First-principles data

[DFT (r2SCAN)] Ta2W2Co3 (space group P6/mmm, hexagonal): crystal density = 15.57 g/cm3, energy above the lowest-energy combination of other phases = 91 meV/atom, cohesive energy (E_coh) = 6.60 eV per atom, density of states at the Fermi energy = 0.55 per eV per atom
[DFT (PBEsol)] TaW2 (space group I4/mmm, tetragonal), constrained to the TaNi2 lattice: average DOS within approximately ±0.2 eV of the Fermi level = 0.485 states/eV per atom, mean Fermi velocity ⟨vF⟩ = 8.369 10⁵ m/s
[r2SCAN+rVV10] Ba4Sb2ICl (space group R-3m, rhombohedral): calculated Kane energy EP of the lowest direct interband transition = 0.62 eV
[SevenNet-0 (machine-learned potential)] TiRu (space group Pm-3m, cubic), constrained to the HfRu lattice: Hill shear modulus = 16.43 GPa, isotropic Young's modulus in the Voigt–Reuss–Hill (VRH) scheme = 46.88 GPa, elastic tensor component C11 = 160.5 GPa, elastic tensor component C12 = 80.13 GPa, elastic tensor component C44 = 8.11 GPa, ν_VRH = 0.427
[DFT (r2SCAN)] SrSbSeF (space group P21/m, monoclinic): −Re(ε)/Im(ε) at a wavelength of 633 nm = 0.35, R at 633 nm = 51 %, visible light transmission (VLT) at 10 nm film thickness = 75 %
[DFT (r2SCAN)] GdAuSn (space group P63mc, hexagonal): crystal density = 10.94 g/cm3, energy above the lowest-energy combination of other phases = 32 meV/atom, cohesive energy (E_coh) = 4.45 eV per atom, density of states at the Fermi energy = 0.12 per eV per atom
[crystal optics for second-harmonic generation (r2SCAN+rVV10's bands, shifted to HSE06's gap)] rhombohedral perovskite BiAlO3, wavelength: 1064: birefringence (λ = 1064 nm) = 0.054, shortest phase-matched second-harmonic wavelength = 604 nm
[DFT (r2SCAN)] Li4CdIrO6 (space group C2): net magnetic moment μ = 0.00 μ_B/atom